DFT results

With DFT (r2SCAN), we obtain for cubic calcium hafnate (CaHfO3) (#204) a cell volume V of 518.8 Å³ and a number of atoms in the cell of 40.

With DFT (r2SCAN), we obtain for monoclinic ZnCaCd2Mg2O6 (#8) a volume of the conventional unit cell (24 atoms) of 337.8 Å³ and a volume per atom of 14.07 Å³.

With DFT (r2SCAN), we obtain for tetragonal Al3Ti4Si (#139) a volume of the conventional unit cell of 248.0 Å³ and a number of formula units Z of 2.

Calculations on tetragonal HgNa2O2 (#139) with DFT (r2SCAN) yield a unit cell volume of 152.7 Å³ and a number of formula units Z of 2.

With MACE-MPA-0 (machine-learned potential), we obtain for Mo2Ta2CN3 (P3m1) a cell volume V of 85.94 Å³ and a number of atoms in the cell of 8.

Calculations on cubic Cs2RbP (#225) with DFT (PBEsol) yield a conventional cell volume of 599.5 Å³ and a number of atoms in the cell of 16.

Calculations on InAl3O6 (R3) with MACE-MPA-0+D3(BJ) (machine-learned potential) yield a volume of the conventional unit cell (hexagonal axes) of 285.6 Å³, a number of formula units Z of 3 and a volume per atom of 9.519 Å³.

With PET-OMat-S (machine-learned potential), we obtain for monoclinic Al2In3Sb5 (#12) a volume of the unit cell of 537.7 Å³ and a number of atoms in the cell of 20.

Calculations on hexagonal FeTa3S6 (#182) with DFT (PBEsol) yield a unit cell volume (20 atoms) of 317.4 Å³.

With DFT (r2SCAN), we obtain for monoclinic AlGa2B3N2As4 (#8) a cell volume V of 349.4 Å³, a number of formula units Z of 2 and a volume per atom of 14.56 Å³.

With r²SCAN+rVV10, we obtain for orthorhombic ZrGeTeSe3 (#36) a unit cell volume (24 atoms) of 621.1 Å³.

With DFT (LDA), we obtain for cubic BTO (BaTiO3) (#221) a cell volume of 60.91 Å³ and a number of formula units Z of 1.

With DFT (PBEsol), we obtain for orthorhombic Pt2Rh2V3Ti (#69) a unit-cell volume of 440.2 Å³ and a number of atoms in the cell of 32.

With SevenNet-0 (machine-learned potential), we obtain for Pd2Si (Fm-3m) a unit cell volume (12 atoms) of 189.5 Å³.

Calculations on tetragonal TaBi4O8Cl (#123) with DFT (r2SCAN) yield a conventional cell volume (Z = 1) of 211.7 Å³ and a volume per atom of 15.12 Å³.

Calculations on trigonal Hf2TiO6 (#162) with r²SCAN+rVV10 yield a cell volume V of 103.0 Å³ and a number of atoms in the cell of 9.

With PET-OMAD-S (machine-learned potential), we obtain for SrPd2P2 (Fmmm) a unit cell volume of 343.0 Å³ and a number of formula units Z of 4.

Calculations on monoclinic nickel(II) tungstate with DFT (PBEsol) yield a cell volume V (12 atoms) of 124.2 Å³ and a volume per atom of 10.35 Å³.

With HSEsol, we obtain for CdI2-type titanium dichloride a unit cell volume (3 atoms) of 71.40 Å³.

With DFT (r2SCAN), we obtain for rhombohedral Be2Cd2S3Se (#160) a cell volume (hexagonal axes, 24 atoms) of 488.8 Å³.

With DFT (r2SCAN), we obtain for monoclinic potassium nitrate (KNO3) (#12) a conventional cell volume of 311.8 Å³ and a number of formula units Z of 4.

With DFT (r2SCAN), we obtain for AgAu6Sn (P-6m2) a unit-cell volume of 145.1 Å³ and a number of atoms in the cell of 8.

Calculations on Zr2InGa (P4/mmm) with PET-OMat-S (machine-learned potential) yield a cell volume V (4 atoms) of 82.14 Å³.

Calculations on tetragonal Pt4Pd5Mn4 (#87) with DFT (r2SCAN) yield a volume of the conventional unit cell of 386.6 Å³, a number of formula units Z of 2 and a volume per atom of 14.87 Å³.

With DFT (r2SCAN), we obtain for CuGeBi2 (I-42d) a unit-cell volume of 474.2 Å³, a number of atoms in the cell of 16 and a volume per atom of 29.64 Å³.

With PET-OMAD-S (machine-learned potential), we obtain for orthorhombic Al2In2Ba (#44) a cell volume V (10 atoms) of 258.9 Å³.

With DFT (PBE), we obtain for tetragonal Al2PtIr (#123) a unit cell volume of 57.14 Å³ and a number of atoms in the cell of 4.

Calculations on tetragonal Co5Rh4Ru (#123) with DFT (r2SCAN) yield a volume of the unit cell (Z = 1) of 129.9 Å³.

With HSEsol, we obtain for fluorite-type titanium dihydride a conventional cell volume of 82.32 Å³ and a number of atoms in the cell of 12.

With HISS, we obtain for BaAg2 (Cmmm) a unit cell volume (Z = 2) of 186.1 Å³.

With hybrid DFT (HSE06), we obtain for monoclinic Cu6Pt3NiCo2 (#12) a unit cell volume of 314.8 Å³, a number of atoms in the cell of 24 and a volume per atom of 13.12 Å³.

With SevenNet-0 (machine-learned potential), we obtain for BiAgSeS (P3m1) a cell volume of 320.3 Å³ and a number of atoms in the cell of 12.